Pt₃TeSe₅ (space group P3m1) / r2SCAN+D3(BJ) / cell volume V: 192.7 Å³ / number of atoms in the cell: 9 / volume per atom: 21.41 Å³
Ti₄Si₃Ge (space group P2/m) / GGA-PBE / cell volume V: 120.6 Å³ / number of formula units Z: 1 / volume per atom: 15.08 Å³
GaP (space group Pa3̄) / GGA-PBEsol / volume of the unit cell: 293.7 Å³ / number of formula units Z: 8
Rh₈CoNi (space group P2/m) / GGA-PBEsol / unit cell volume: 130.0 Å³ / number of formula units Z: 1
BaPdSi3 (space group I4mm) / r2SCAN+SOC / unit cell volume: 199.5 Å³ / number of formula units Z: 2
In₂Ge₂O₇ (space group Fd3̄m) / HSE / unit cell volume: 919.6 Å³ / number of atoms in the cell: 88
hexagonal Sb₂Te / r2SCAN+rVV10 / cell volume V (Z = 3): 286.2 Å³
ScTaTi₂P₂ (space group I4mm) / r2SCAN+rVV10 / cell volume (Z = 2): 185.7 Å³
Cu₃AgP₄Se₄ (space group Pm) / GGA-PBEsol / unit cell volume: 237.0 Å³ / number of atoms in the cell: 12
Mg2SiGeO6 (space group C2/m) / MACE-MPA-0 (machine-learned potential) / volume of the unit cell: 178.5 Å³ / number of atoms in the cell: 20 / volume per atom: 8.925 Å³
Nb4Rh4AsP3 (space group Pm) / PET-MAD-S 1.6 (machine-learned potential) / unit cell volume: 175.1 Å³ / number of atoms in the cell: 12
KTcP (space group P4/nmm) / r2SCAN+rVV10 / unit-cell volume: 161.0 Å³ / number of formula units Z: 2
Sr₃AlIn₂ (space group P4/mmm) / PET-OMat-S (machine-learned potential) / unit-cell volume: 197.0 Å³ / number of atoms in the cell: 6
BiInS₃ (space group P2₁/m) / DFT-LDA / unit cell volume (10 atoms): 239.5 Å³
SrCrO₄ (space group P2₁/c) / RPBE / volume of the conventional unit cell (24 atoms): 381.1 Å³
CdSc2Se4 (space group P-42m) / GGA-PBE / unit-cell volume (Z = 1): 213.8 Å³
Ti₈In (space group I4/mmm) / r²SCAN / unit-cell volume: 319.9 Å³ / number of atoms in the cell: 18 / volume per atom: 17.77 Å³
TiPS (space group Immm) / r²SCAN / cell volume V (Z = 4): 185.4 Å³
HfO2 (space group C2/m) / DFT-LDA / unit cell volume (Z = 8): 334.6 Å³
CaMg₂P₂O₈ (space group P3̄) / HSE / unit cell volume (13 atoms): 175.0 Å³ / volume per atom: 13.46 Å³
CuAl5 (space group Pmmn) / r²SCAN / unit cell volume (12 atoms): 181.5 Å³
AgPtF₆ (space group P1̄) / r²SCAN / unit cell volume (Z = 1): 109.0 Å³ / volume per atom: 13.63 Å³
Na4Y3AsS8 (space group R-3m) / r²SCAN / unit cell volume (hexagonal axes): 1059 Å³ / number of formula units Z: 3 / volume per atom: 22.07 Å³
B2 MgAg / rev-vdW-DF2 / cell volume V (2 atoms): 36.20 Å³ / volume per atom: 18.10 Å³
Tl₂LiMnH₆ (space group P3̄m1) / GGA-PBEsol / unit-cell volume: 115.8 Å³ / number of formula units Z: 1
TiNbSi₂ (space group Immm) / PET-OMat-S (machine-learned potential) / unit cell volume (Z = 2): 123.0 Å³
BaHg2SnO5 (space group P3m1) / PBE+D3(BJ) / unit cell volume: 134.6 Å³ / number of formula units Z: 1 / volume per atom: 14.96 Å³
Cu₂ZrTeSe₂ (space group C2/m) / r²SCAN / unit cell volume (24 atoms): 540.0 Å³
FeNi₂Pt (space group Pmmm) / r2SCAN+rVV10 / volume of the conventional unit cell: 48.62 Å³ / number of atoms in the cell: 4
Cr2Ir5Au (space group I4/mmm) / GGA-PBEsol / unit cell volume: 221.6 Å³ / number of formula units Z: 2
Pa₃Au (space group Cccm) / r²SCAN / unit-cell volume (16 atoms): 379.4 Å³
Zr₆CN₃ (space group C2) / r²SCAN / unit cell volume (Z = 2): 298.9 Å³